Calculated properties

## Sc₂Co₃Si₄ [Cmce]
DFT (r2SCAN) results
volume of the unit cell: 474.5 Å³
number of atoms in the cell: 36
volume per atom: 13.18 Å³

## Ti6PdAu [Pm-3]
MS2 results
volume of the unit cell (Z = 1): 128.2 Å³

## chrome carbide (Cr₃C₂) [R-3c]
DFT (r2SCAN) results
volume of the unit cell (hexagonal axes): 293.7 Å³
number of atoms in the cell: 30
volume per atom: 9.790 Å³

## rocksaline MgWN₂
OFR2 results
volume of the unit cell: 77.36 Å³
number of atoms in the cell: 8
volume per atom: 9.670 Å³

## YInSe₃ [R3m]
vdW-DF3-opt2 results
volume of the unit cell (hexagonal axes, 15 atoms): 426.1 Å³

## KLaTi2O6 [Imm2]
BEEF-vdW results
volume of the unit cell (Z = 2): 247.6 Å³

## Fe₁₅Pd₄₄B [P4/m]
DFT (r2SCAN) results
volume of the unit cell (60 atoms): 857.4 Å³
volume per atom: 14.29 Å³

## lead hafnate (PbHfO₃) [C2/m]
hybrid DFT (HSE06) results
volume of the unit cell (Z = 4): 306.1 Å³

## LiCu2Si [Fm-3m]
DFT (r2SCAN) results
volume of the unit cell: 187.6 Å³
number of formula units Z: 4

## Ti6Fe7Ga8Al8 [Fm-3m]
DFT-PBE results
volume of the unit cell (116 atoms): 1682 Å³

## Ta₂Nb₂Pt [Cm]
hybrid DFT (HSE06) results
volume of the unit cell (10 atoms): 172.9 Å³
volume per atom: 17.29 Å³

## In₃AlGa₂P₆ [Cm]
DFT (r2SCAN) results
volume of the unit cell (Z = 2): 550.3 Å³

## Mn₂AlSb [P2₁]
DFT-PBE results
volume of the unit cell: 121.9 Å³
number of atoms in the cell: 8

## Sc4Ag [I4/mmm]
DFT (r2SCAN) results
volume of the unit cell (Z = 2): 232.5 Å³

## HfPbSi4N8 [P1]
DFT-PBE results
volume of the unit cell: 160.9 Å³
number of atoms in the cell: 14
volume per atom: 11.49 Å³

## Pd₂AgAl [P4/mmm]
HSE03 results
volume of the unit cell: 60.91 Å³
number of atoms in the cell: 4
volume per atom: 15.23 Å³

## α-Sb₅O₇I
vdW-DF-cx results
volume of the unit cell (52 atoms): 961.0 Å³
volume per atom: 18.48 Å³

## Y₃GeN₃O₂ [Fmm2]
MACE-MPA-0 (machine-learned potential) results
volume of the unit cell: 946.5 Å³
number of formula units Z: 8
volume per atom: 13.15 Å³

## MgCuZn₂Se₄ [I-42m]
DFT-PBEsol results
volume of the unit cell: 362.7 Å³
number of formula units Z: 2
volume per atom: 22.67 Å³

## B2 ruthenium aluminide [Pm-3m]
DFT-PBE results
volume of the unit cell (2 atoms): 27.08 Å³

## Ti2NbTe6 [C2/m]
rVV10 results
volume of the unit cell: 516.0 Å³
number of atoms in the cell: 18

## TiTa₂ [P6₃/mmc]
DFT (r2SCAN) results
volume of the unit cell (12 atoms): 223.7 Å³
volume per atom: 18.64 Å³

## Cu₃Ag [I4/mmm]
DFT-PBEsol results
volume of the unit cell (8 atoms): 101.7 Å³

## CaRhSi5 [P4/mmm]
DFT-PBEsol results
volume of the unit cell: 114.1 Å³
number of formula units Z: 1